Calculated properties

Q: What does r2SCAN+rVV10 give for Ba2VSe4 (P21/m) (at 600 K)?
A: The wavenumber below which vibrational modes carry 50% of the heat current is 32 cm-1 and the wavenumber below which vibrational modes carry 90% of the heat current is 138 cm-1.

Task: estimate the r2SCAN+rVV10 result for zirconium trisulphide (P2_1/m) (calculated at 600 K).
Answer: wavenumber below which vibrational modes carry 50% of the heat current 62 cm-1 and wavenumber below which vibrational modes carry 90% of the heat current 157 cm-1

Q: What does r²SCAN give for w-boron nitride (calculated at 600 K)?
A: The wavenumber below which vibrational modes carry 50% of the heat current is 530 cm-1 and the wavenumber below which vibrational modes carry 90% of the heat current is 781 cm-1.

Q: What does r²SCAN give for Ca2 Cu1 O8 Rh3 (Cm) (calculated at 600 K)?
A: The wavenumber below which vibrational modes carry 50% of the heat current is 59 cm-1 and the wavenumber below which vibrational modes carry 90% of the heat current is 186 cm-1.